DFT results

| crystal | symmetry | method | remark | result |
|---|---|---|---|---|
| Sr3GaPO3 | P63/mmc | r2SCAN+D4 | doubtful | hole mass (harmonic mean over directions) 1.075 m_e |
| ordered Ga0.875Al0.125Sb | No. 216 | r²SCAN | - | rms displacement along one axis (Al, 0 K) 5.4 pm; rms displacement along one axis (Al, 300 K) 10.3 pm; rms displacement along one axis (Ga, 0 K) 4.5 pm; rms displacement along one axis (Ga, 300 K) 10.4 pm; rms displacement along one axis (Sb, 0 K) 3.8 pm; rms displacement along one axis (Sb, 300 K) 9.6 pm |